Computed values

Q: What does r2SCAN give for tetragonal Mn$_{3}$Nb$_{2}$Ta (space group P4/mmm, no. 123)?
A: The elastic shear modulus is 113 GPa, the modulus of elasticity is 294 GPa, the Poisson's ratio is 0.30, the mass density is 10.4 g/cm^3, the bulk modulus B is 239 GPa and the universal elastic anisotropy (A$_{U}$) is 0.65.